Compound  Method  Remark  Result
cubic YMg (110) covered by α-Ga (001)  r2SCAN+rVV10  -  interfacial work of separation 2.24 J m-2; shortest nearest-neighbor distance across the interface 2.63 Å; interfacial contact potential 0.452 eV
chalcopyrite CuAlTe₂ (103) covered by rhombohedral CsICl₂ (011̄2)  r2SCAN+rVV10  -  interfacial work of separation 0.62 J m-2; shortest nearest-neighbor distance across the interface 2.15 Å; interface dipole (ID) 0.00 eV
cubic SrTiO₃ (100) covered by cubic ZrIr₃ (110), fit 4  r2SCAN+rVV10  this method failed a lab check: work of separation  interfacial work of separation 2.19 J m-2
cubic SrZrO₃ (100) covered by tetragonal YSi₂ (001)  r2SCAN+rVV10  this method failed a lab check: work of separation  interfacial work of separation 1.29 J m-2
cubic SrO (100) covered by hexagonal GaN (101̄0)  r2SCAN+rVV10  -  interfacial work of separation 1.10 J m-2; shortest nearest-neighbor distance across the interface 1.96 Å; interface dipole (ID) 2.99 eV
orthorhombic ZnGeN₂ (010) covered by orthorhombic MgGeN₂ (010)  r2SCAN+rVV10  -  interfacial work of separation 4.18 J m-2; shortest nearest-neighbor distance across the interface 1.86 Å; interface dipole (ID) -0.892 eV
trigonal PtS₂ (0001) covered by hexagonal CuI (101̄0)  r2SCAN+rVV10  -  interfacial work of separation 0.18 J m-2; shortest nearest-neighbor distance across the interface 2.22 Å; interface dipole (ID) 0.04 eV
tetragonal BaO₂ (001) covered by cubic BaF₂ (111)  r2SCAN+rVV10  -  interfacial work of separation 0.595 J m-2; shortest nearest-neighbor distance across the interface 2.69 Å; interface dipole (ID) -0.0102 eV
cubic SrTiO₃ (100) covered by cubic ZnTe (100)  r2SCAN+rVV10  -  interfacial work of separation 0.75 J m-2; shortest nearest-neighbor distance across the interface 1.92 Å; interface dipole (ID) 2.66 eV
Pna21 MgGeN2(010) on P63/mmc InGaO3(0001)  r2SCAN+rVV10  -  interfacial work of separation 2.25 J m-2; shortest nearest-neighbor distance across the interface 1.73 Å; interface dipole (ID) -0.460 eV
orthorhombic SrHfO₃ (101) covered by orthorhombic Ag₅SbS₄ (010)  r2SCAN+rVV10  -  interfacial work of separation 0.56 J m-2; shortest nearest-neighbor distance across the interface 2.06 Å; interface dipole (ID) 2.88 eV
tetragonal Ca₂ZnN₂ (110) covered by hexagonal Sm (0001)  r2SCAN+rVV10  this method failed a lab check: work of separation  interfacial work of separation 1.85 J m-2
scheelite-type BaWO₄ (101)/Ag (111) interface  r2SCAN+rVV10  this method failed a lab check: a work of adhesion's change between two substrates  interfacial work of separation 0.43 J m-2; W_ad (capped at 2γ_metal) 0.43 J m-2; wetting angle θ 131 degrees
orthorhombic GeS (001) covered by monoclinic Mg₃P₂O₈ (011)  r2SCAN+rVV10  -  interfacial work of separation 0.20 J m-2; shortest nearest-neighbor distance across the interface 2.79 Å; interface dipole (ID) 0.08 eV
orthorhombic Cu₂CdGeS₄ (010) covered by trigonal La₂O₂Se (011̄1)  r2SCAN+rVV10  -  interfacial work of separation 0.48 J m-2; shortest nearest-neighbor distance across the interface 2.43 Å; interface dipole (ID) -0.60 eV
Fm-3m Cu(100) on Pm-3m Ti3AlC(100)  r2SCAN+rVV10  -  interfacial work of separation 3.06 J m-2; shortest nearest-neighbor distance across the interface 1.99 Å; interfacial contact potential 0.104 eV
Pd-terminated delafossite-type PdCoO₂ (0001)/Ni (001) interface  r2SCAN+rVV10  -  interfacial work of separation 5.12 J m-2; W_ad (capped at 2γ_metal) 5.12 J m-2; wetting angle θ 41 degrees; interface distance d_int 2.00 Å
cubic In₂O₃ (110) covered by orthorhombic BaI₂ (101)  r2SCAN+rVV10  -  interfacial work of separation 0.698 J m-2; shortest nearest-neighbor distance across the interface 2.57 Å; interface dipole (ID) 0.282 eV
α-CaF₂ (111) covered by tetragonal NbAs (103)  r2SCAN+rVV10  this method failed a lab check: work of separation  interfacial work of separation 0.53 J m-2
tetragonal ThOS (001) covered by tetragonal Ni₃P (110)  r2SCAN+rVV10  this method failed a lab check: work of separation  interfacial work of separation 1.32 J m-2
orthorhombic Rb₂PtS₂ (013) covered by cubic ZnS (110), fit 3  r2SCAN+rVV10  -  interfacial work of separation 0.540 J m-2; shortest nearest-neighbor distance across the interface 2.32 Å; interface dipole (ID) 2.33 eV
rhombohedral Sb (0001) covered by face-centered cubic Au (111)  r2SCAN+rVV10  -  interfacial work of separation 1.12 J m-2; shortest nearest-neighbor distance across the interface 2.67 Å; interfacial contact potential 1.04 eV
Im-3m Li(110) on Pm-3m CoAl(111), fit 4  r2SCAN+rVV10  -  interfacial work of separation 2.47 J m-2; shortest nearest-neighbor distance across the interface 2.38 Å; interfacial contact potential -1.23 eV
trigonal MgAl₂C₂ (101̄1) covered by cubic RuSi (100)  r2SCAN+rVV10  -  interfacial work of separation 2.21 J m-2; shortest nearest-neighbor distance across the interface 1.95 Å; interface dipole (ID) 1.24 eV